{"formula": "tetragonal Pd6PtAg", "sg": "No. 123", "xc": "r2SCAN", "ΔE_hull [meV atom⁻¹]": 18, "atomization energy per atom [eV/atom]": 4.16, "total DOS at the Fermi energy [per eV per atom]": 1.08, "Sommerfeld constant without mass enhancement [mJ/(mol K²)]": 20.40, "mass density [g/cm^3]": 12.82, "heat of formation with spin-orbit effects included [eV/atom]": -0.021}
{"formula": "tetragonal Ba4PuO5", "sg": "No. 79", "xc": "r2SCAN", "ΔE_hull [meV atom⁻¹]": 26, "atomization energy per atom [eV/atom]": 5.33, "total DOS at the Fermi energy [per eV per atom]": 0.30, "Sommerfeld constant without mass enhancement [mJ/(mol K²)]": 7.0, "mass density [g/cm^3]": 7.23, "heat of formation with spin-orbit effects included [eV/atom]": -2.769}